Formula, Symmetry, System, observed, Theory, Remark, Result
InSiS3, "P-31m, No. 162", -, -, HSE06+D3, -, lowest optical phonon at the zone centre (negative if imaginary) 55.29 cm⁻¹
MgCuPd2, P4/mmm, -, -, r²SCAN, -, lowest optical phonon at the zone centre (negative if imaginary) 93.63 cm⁻¹
K3LuV2O8, "P-3m1, No. 164", -, -, r2SCAN+D3(BJ)-ATM, -, lowest optical phonon at the zone centre (negative if imaginary) 37.64 cm⁻¹; mean electronic relative permittivity 3.253; long-wavelength refractive index (mean over directions) 1.804; birefringence (extraordinary less ordinary index) -0.013
SrScInSnO6, "R3, No. 146", -, -, r²SCAN, -, lowest optical phonon at the zone centre (negative if imaginary) 121.5 cm⁻¹; mean electronic relative permittivity 4.046; long-wavelength refractive index (mean over directions) 2.011; birefringence (extraordinary less ordinary index) -0.067
ordered In0.25Ga0.75Se0.875S0.125, "P3m1, No. 156", "(0001) plane strained biaxially by +1%, remaining dimensions unchanged", -, HSE06+D3(BJ), -, lowest optical phonon at the zone centre (negative if imaginary) 13.45 cm⁻¹
MgLuY, "I4mm, No. 107", -, -, PBEsol, -, lowest optical phonon at the zone centre (negative if imaginary) 104.4 cm⁻¹
ScIr2Ga, "Fm-3m, No. 225", "(110) plane strained biaxially by +2%, remaining dimensions unchanged", -, PBEsol, -, lowest optical phonon at the zone centre (negative if imaginary) 139.0 cm⁻¹
B2PAs, "R3m, No. 160", ε_biax = -2.4% in the (10-10) plane, -, PBEsol, -, lowest optical phonon at the zone centre (negative if imaginary) 170.4 cm⁻¹; mean electronic relative permittivity 9.583; long-wavelength refractive index (mean over directions) 3.096
AuAgIn2O4, "P-6m2, No. 187", external pressure of 4 GPa, -, PBEsol, -, lowest optical phonon at the zone centre (negative if imaginary) 26.53 cm⁻¹
SrMgCu2Si2, "P-3m1, No. 164", -, -, r²SCAN, -, lowest optical phonon at the zone centre (negative if imaginary) 99.94 cm⁻¹
Ca2AuCuP2, P-6m2, -, -, r²SCAN, -, lowest optical phonon at the zone centre (negative if imaginary) 74.88 cm⁻¹
Ag2ZnSiS4, "Pmn21, No. 31", ε_biax = +2% in the (001) plane, -, PBEsol, -, lowest optical phonon at the zone centre (negative if imaginary) 36.17 cm⁻¹
NiCu2Al, "P4/mmm, No. 123", -, -, PBEsol, -, lowest optical phonon at the zone centre (negative if imaginary) 177.1 cm⁻¹; resistivity from phonons at 300 K (in the basal plane) 6.111 μΩ cm; resistivity from phonons at 300 K (along c) 9.056 μΩ cm; electron-phonon coupling constant λ 0.223; electrons' mean free path at 300 K 12.90 nm
Fe6SiGe2, "P-62m, No. 189", -, -, r²SCAN, -, lowest optical phonon at the zone centre (negative if imaginary) 72.67 cm⁻¹
V2B3, "Cmcm, No. 63", ε_biax = -2% in the (001) plane, -, PBEsol, -, lowest optical phonon at the zone centre (negative if imaginary) 209.5 cm⁻¹
Ta2VMo, "Fm-3m, No. 225", -, -, BLYP, -, lowest optical phonon at the zone centre (negative if imaginary) 134.6 cm⁻¹
AgGa3As2S2, P-4m2, -, -, BLYP, -, lowest optical phonon at the zone centre (negative if imaginary) 40.98 cm⁻¹
β-Y2Si2O7, -, ε_biax = -2% in the (001) plane, "unstrained Y2Si2O7 (phase not stated): refractive index 1.738 (at 589 nm, middle principal value)", r²SCAN, -, lowest optical phonon at the zone centre (negative if imaginary) 115.8 cm⁻¹; mean electronic relative permittivity 3.063; long-wavelength refractive index (mean over directions) 1.750
ordered WS0.75Se1.25, "P3m1, No. 156", ε_biax = +2.4% in the (0001) plane, -, PET-OMAD-S+D3(BJ) (machine-learned potential), -, lowest optical phonon at the zone centre (negative if imaginary) 20.50 cm⁻¹
CaSb2SnO6, R3, -, -, r²SCAN, doubtful, lowest optical phonon at the zone centre (negative if imaginary) 36.05 cm⁻¹; mean electronic relative permittivity 3.765; long-wavelength refractive index (mean over directions) 1.940; birefringence (extraordinary less ordinary index) -0.059
In5AlN3P3, "P3m1, No. 156", +5.4% shear deformation between [0001] and [1-100], -, r²SCAN, -, lowest optical phonon at the zone centre (negative if imaginary) 35.30 cm⁻¹
Ti2Pt3, "Cmcm, No. 63", -, -, MEAM (force field), -, lowest optical phonon at the zone centre (negative if imaginary) 94.20 cm⁻¹
BaCaPF, "P4/nmm, No. 129", -, -, PBEsol, -, lowest optical phonon at the zone centre (negative if imaginary) 43.77 cm⁻¹; mean electronic relative permittivity 5.398; long-wavelength refractive index (mean over directions) 2.323
MgCaGe2P4, "I-4, No. 82", -, -, r²SCAN, -, lowest optical phonon at the zone centre (negative if imaginary) 95.30 cm⁻¹; mean electronic relative permittivity 8.825; long-wavelength refractive index (mean over directions) 2.971
Lu2C3N6, "R32, No. 155", "(10-10) plane strained biaxially by +2.25%, remaining dimensions unchanged", -, PBEsol, -, lowest optical phonon at the zone centre (negative if imaginary) 92.32 cm⁻¹; mean electronic relative permittivity 3.907; long-wavelength refractive index (mean over directions) 1.977
wurtzite CdTe, P63mc, +1% biaxial strain in the (11-20) plane, -, PBEsol, -, lowest optical phonon at the zone centre (negative if imaginary) 28.20 cm⁻¹
inverse perovskite Ca3SnO, -, ε_biax = +2.25% in the (110) plane, -, r²SCAN, -, lowest optical phonon at the zone centre (negative if imaginary) 85.76 cm⁻¹
Ga6As5Sb, "Pmm2, No. 25", -, -, PBEsol, -, lowest optical phonon at the zone centre (negative if imaginary) 49.00 cm⁻¹; mean lattice thermal conductivity at 300 K 20.39 W/(m K); mean lattice thermal conductivity at 300 K with a single isotope of each element 20.69 W/(m K)
Ba2V3O9, "P21, No. 4", under uniaxial strain of +0.75% in the [001] direction, -, r²SCAN, -, lowest optical phonon at the zone centre (negative if imaginary) 47.27 cm⁻¹
TiIrGe, P-6m2, +0.75% uniaxial strain along [0001], -, PET-OMat-S (machine-learned potential), -, lowest optical phonon at the zone centre (negative if imaginary) 104.4 cm⁻¹
LuNbS4, "P2/c, No. 13", -, -, r²SCAN, -, lowest optical phonon at the zone centre (negative if imaginary) 67.30 cm⁻¹
Zn2HgSe2Te, Cm, +2.25% shear strain between [100] and [010], -, PBEsol, -, lowest optical phonon at the zone centre (negative if imaginary) 21.16 cm⁻¹